We ran PET-MAD-S 1.6 (machine-learned potential) on AlLaPtAu (space group R3m) (remark: without LO-TO splitting) and found that its highest phonon wavenumber at q = 0 (without LO–TO splitting) is 276 cm^-1.
We ran r2SCAN on Hf4GaP (space group P4/mcc) and found that its atomic volume is 18.5 Å³ per atom.
We ran optB88-vdW on RuGe2 (space group C2/m) (at 10 GPa) and found that its electronic density of states near the Fermi level (within about 0.2 eV) is 0.205 states/eV per atom.
We ran r2SCAN on a dilute As dopant in Ni7Si16As (space group Fm-3m) (remark: with the As on Si) and found that its enthalpy of solution of the dopant is 0.81 eV, its dissolution energy per dopant atom at saturation is 0.96 eV, its volume change per dopant atom is 6.1 Å³ and its binding energy E_bind between a dopant atom and a vacancy is 0.26 eV.
We ran PET-OMAD-S (machine-learned potential) on AuAl (space group P2_1/m) (remark: doubtful: it relaxed to a cell whose proportions differ from the given one's by over 8%) and found that its atomic volume is 17.0 Å³ per atom.
We ran EAM (force field) on Fe3Co2Pt4Ni (space group Pmm2) and found that its GH is 50.65 GPa, its E_VRH is 139.9 GPa, its Poisson's ratio (Voigt–Reuss–Hill average) is 0.381, its isotropic aggregate VP is 4.196 km/s, its polycrystalline shear wave velocity is 1.839 km/s and its Debye temperature from elastic constants is 266.6 K.
When Li2CaMoF8 (space group I-4) is calculated with r²SCAN+U, the Bader partial charge averaged over Li sites is 0.92 e, the Bader partial charge averaged over Ca sites is 1.69 e, the Bader partial charge averaged over Mo sites is 2.65 e and the Bader partial charge averaged over F sites is -0.77 e.
When conduction electrons in TaIrSi (space group Pnma) is calculated with r²SCAN with spin–orbit coupling (remark: The undoped crystal's own electrons and holes change the coefficient by 10 μV/K or more up to 10²¹ per cm³ at 300 K, up to 10²¹ at 600 K and up to 10²¹ at 900 K, and the second set's often at heavier doping and lower temperature too. Those values hang on the overlap, and on giving electrons and holes the same relaxation time. HSE06 gives these bands no gap), the S (300 K, doping 1e+18 cm⁻³) is 0 μV K⁻¹, the S (300 K, doping 1e+19 cm⁻³) is 0 μV K⁻¹, the S (300 K, doping 1e+20 cm⁻³) is 0 μV K⁻¹ and the S (300 K, doping 1e+21 cm⁻³) is -3 μV K⁻¹.
When Ta2RhAu3 (space group Pm) is calculated with PBEsol, the electronic density of states near the Fermi level (within about 0.4 eV) is 0.683 states/eV per atom, the maximum phonon frequency at Γ (simulation cell) is 189.3 cm^-1 and the ΔH_mix relative to TaRh2 (Cmcm) and TaAu2 (Cmcm) is 23.83 meV per atom.
When Sc5CuAg4 (space group P4/mmm) is calculated with r2SCAN, the ΔEf is -0.26 eV/atom.
We ran r²SCAN+rVV10 on a (110)-oriented surface of K2PdP2 (space group Cmcm) and found that its surface energy per unit area is 0.39 J/m².
We ran r2SCAN on inverse Heusler Mn2RuSn ((111)-plane biaxial strain: -1.5%, cell clamped out of plane) and found that its calculated VBM–CBM gap is 0.00 eV.
When NbPt6In (space group P4/mmm) is calculated with r2SCAN, the magnitude of the In quadrupole coupling constant is 50.3 MHz and the highest pure quadrupole resonance frequency of indium is 8.39 MHz.
We ran HSE06 on an yttrium-for-barium substitution in BaTi2F10 (space group C2/c) (remark: further charges may be stable) and found that its transition level ε(+/0) measured from the VBM is 5.13 eV and its transition level ε(+/0) measured down from the CBM is 1.07 eV.
When CsSn2(AsO4)3 (space group R-3c) is calculated with r2SCAN (remark: has imaginary modes), the high-frequency dielectric constant is 3.06, the real part of the refractive index is 1.75, the Δn is 0.041, the below-gap reflectance is 0.074, the αe is 27.1 Å³ per formula unit and the highest polar longitudinal optical phonon frequency is 1002 cm^-1.
When Zn2Ga2Bi (space group I4/mmm) is calculated with r2SCAN, the NN Zn–Zn separation is 2.49 Å, the distance between the nearest zinc and gallium atoms is 2.65 Å and the distance between the nearest zinc and bismuth atoms is 3.13 Å.
We ran r²SCAN+rVV10 on C26H16N8O2 (space group P-1) and found that its C44 is 13.6 GPa, its C55 is 7.6 GPa, its C66 is 8.8 GPa, its C14 is 3.4 GPa, its C15 is 0.5 GPa and its C16 is 1.2 GPa.
When GdNi4B (space group P6/mmm) is calculated with r2SCAN, the highest magnetic moment on any atom is 7.05 μB, the saturation magnetic polarisation Js is 1.11 T, the Fermi-level spin polarization magnitude is 8 % and the lowest energy among non-FM spin configurations, referenced to FM is 7 meV per magnetic atom. Experiment gives it a saturation moment per atom of 1.07 μB.
We ran r2SCAN on Mg6AgAl2 (space group P-62m) and found that its worst-axis ρ0λ is 14.9 ×10⁻¹⁶ Ω m².
We ran HSE06 on Ag2MnGeSe4 (space group Pmn2_1) and found that its calculated VBM–CBM gap is 1.36 eV.
When K3MnO4 (space group P2_13) is calculated with r²SCAN+U shifted to the HSE06 gap, the E_onset (direct absorption, α = 10/μm) is 3.87 eV, the direct absorption coefficient at 589 nm is 0.00 per μm and the ideal solar conversion efficiency of a 0.5 micron thick PV cell without phonon-assisted absorption is 0.3 %.
When SrY3In2 (space group Pmc2_1) is calculated with r2SCAN, the atomic volume is 30.1 Å³ per atom.
We ran r²SCAN+rVV10 on La2Y3ScTe6 (space group C2/m) and found that its B0 is 65 GPa.
When Ag3HfF7 (space group Cm) (+1.2% [100] uniaxial strain) is calculated with r2SCAN, the cell parameter a is 7.807 Å, the b-axis lattice constant is 7.471 Å, the unit-cell parameter c is 6.255 Å, the calculated density is 6.704 g/cc, the average nearest-neighbor distance is 2.131 Å and the shortest Ag–X distance (X in the first shell) is 2.300 Å.